DFT results

Hg2Ca (space group P6/mmm)
functional: DFT-PBEsol
lowest optical phonon at the zone centre (negative if imaginary): 42.52 cm⁻¹
mean linear thermal expansion coefficient at 300 K: 29.94 10⁻⁶/K
thermal expansion coefficient across the c axis at 300 K: 11.82 10⁻⁶/K
thermal expansion coefficient along the c axis at 300 K: 66.19 10⁻⁶/K
mean Grüneisen parameter at 300 K: 2.172
heat capacity at constant pressure at 300 K: 78.75 J/(mol K)

Ru2YSi2 (space group I4/mmm)
functional: PET-OMAD-S (machine-learned potential)
lowest optical phonon at the zone centre (negative if imaginary): 134.5 cm⁻¹
mean linear thermal expansion coefficient at 300 K: 8.025 10⁻⁶/K
mean Grüneisen parameter at 300 K: 1.569
heat capacity at constant pressure at 300 K: 111.40 J/(mol K)
entropy at 298.15 K: 133.70 J/(mol K)

tetragonal ErPO4
functional: PBEsol, harmonic
ratio of the lowest phonon gap's upper edge to its lower (1 if there is no gap) by PBEsol: 1.18
zero-point energy by PBEsol: 87.3 meV per atom
vibrational entropy at 298 K by PBEsol: 100.8 J/(mol K)

Pt6Na5Ge6 (space group Im-3m)
functional: a learned potential, quasi-harmonic to first order, at constant pressure, on a structure that the potential relaxed and DFT didn't
heat capacity at constant pressure at 300 K by a learned potential: 413 J/(mol K)

KCsTe3 (space group Cmc21)
functional: PBEsol, harmonic
ratio of the lowest phonon gap's upper edge to its lower (1 if there is no gap) by PBEsol: 1
zero-point energy by PBEsol: 13.7 meV per atom
vibrational entropy at 298 K by PBEsol: 268.0 J/(mol K)
harmonic heat capacity at 298 K by PBEsol: 123.0 J/(mol K)

baddeleyite (ZrO2)
functional: DFT-PBEsol
lowest optical phonon at the zone centre (negative if imaginary): 106.3 cm⁻¹
mean linear thermal expansion coefficient at 300 K: 5.613 10⁻⁶/K
mean Grüneisen parameter at 300 K: 1.067
heat capacity at constant pressure at 300 K: 56.91 J/(mol K)
entropy at 298.15 K: 50.25 J/(mol K)
experiment: linear thermal expansion coefficient 7.72 10⁻⁶/K (monoclinic, 298 to 1323 K), heat capacity 56.1 J/(mol K) (baddeleyite, 298 K), standard entropy 50.5 J/(mol K) (monoclinic, 298 K)

ZB GaAs
functional: DFT-PBEsol
mean linear thermal expansion coefficient at 300 K: 6.065 10⁻⁶/K
mean Grüneisen parameter at 300 K: 0.744
heat capacity at constant pressure at 300 K: 46.68 J/(mol K)
entropy at 298.15 K: 66.20 J/(mol K)
experiment: linear thermal expansion coefficient 6.05 10⁻⁶/K (300 K, smoothed curve through literature data), Grüneisen parameter 0.75 (high-temperature value, thermal expansion), heat capacity 50.6 J/(mol K) (zincblende, 300 K), standard entropy 64.2 J/(mol K) (zincblende, 298.15 K)

NaHSO4 (space group P1)
functional: r2SCAN, harmonic
ratio of the lowest phonon gap's upper edge to its lower (1 if there is no gap) by r2SCAN: 1.58
zero-point energy by r2SCAN: 118.8 meV per atom
vibrational entropy at 298 K by r2SCAN: 132.3 J/(mol K)
harmonic heat capacity at 298 K by r2SCAN: 106.4 J/(mol K)
experiment: NaHSO4 (P-1): standard entropy 113 J/(mol K) (298 K)

RhLi7 (space group Pmna)
functional: PBEsol, harmonic
ratio of the lowest phonon gap's upper edge to its lower (1 if there is no gap) by PBEsol: 1
zero-point energy by PBEsol: 47.1 meV per atom
vibrational entropy at 298 K by PBEsol: 201.6 J/(mol K)
harmonic heat capacity at 298 K by PBEsol: 173.6 J/(mol K)

Bi3Zr5P (space group P63/mcm)
functional: PBEsol, quasi-harmonic to first order, at constant pressure, with the electrons' part, if any
heat capacity at constant pressure at 300 K by PBEsol: 220.5 J/(mol K)

Heusler SnNi2Sc (space group Fm-3m)
functional: DFT-PBEsol
lowest optical phonon at the zone centre (negative if imaginary): 105.8 cm⁻¹
mean linear thermal expansion coefficient at 300 K: 13.91 10⁻⁶/K
mean Grüneisen parameter at 300 K: 2.213
heat capacity at constant pressure at 300 K: 99.00 J/(mol K)
entropy at 298.15 K: 140.96 J/(mol K)

ScCuTeS (space group P21/m), temperature: 300
functional: self-consistent phonons (a learned potential corrected by r2SCAN, on DFT's structure as the potential relaxed it when warm)
vibrational entropy at 300 K by SCPH in a potential corrected to r2SCAN: 136.8 J/(mol K)
temperature from which it is stable by SCPH in a potential corrected to r2SCAN: 0.0 K
anharmonicity σ, without zero-point motion, at 300 K by SCPH in a potential corrected to r2SCAN: 0.27

TlLuS2 (space group R-3m)
functional: DFT-PBEsol
lowest optical phonon at the zone centre (negative if imaginary): 43.35 cm⁻¹
mean linear thermal expansion coefficient at 300 K: 16.89 10⁻⁶/K
thermal expansion coefficient across the c axis at 300 K: 11.90 10⁻⁶/K
thermal expansion coefficient along the c axis at 300 K: 26.86 10⁻⁶/K
mean Grüneisen parameter at 300 K: 1.659
heat capacity at constant pressure at 300 K: 96.96 J/(mol K)

Cu2Li2Na2Se3 (space group Immm), temperature: 300
functional: self-consistent phonons (a learned potential corrected by r2SCAN, on DFT's structure as the potential relaxed it when warm)
vibrational entropy at 300 K by SCPH in a potential corrected to r2SCAN: 310.5 J/(mol K)
temperature from which it is stable by SCPH in a potential corrected to r2SCAN: 0.0 K

rocksalt BaSe
functional: DFT-PBEsol
mean linear thermal expansion coefficient at 300 K: 13.90 10⁻⁶/K
mean Grüneisen parameter at 300 K: 1.463
heat capacity at constant pressure at 300 K: 49.84 J/(mol K)
entropy at 298.15 K: 91.12 J/(mol K)
experiment: standard entropy 91 J/(mol K) (cubic)

Ge2C (space group I41/amd), element: Ge
functional: PBEsol, harmonic
ratio of the lowest phonon gap's upper edge to its lower (1 if there is no gap) by PBEsol: 1.62
zero-point energy by PBEsol: 58.7 meV per atom
vibrational entropy at 298 K by PBEsol: 68.7 J/(mol K)
harmonic heat capacity at 298 K by PBEsol: 59.7 J/(mol K)
mean frequency of Ge's vibrations by PBEsol: 205 cm⁻¹
root-mean-square displacement of Ge along one axis at 298 K by PBEsol: 0.082 Å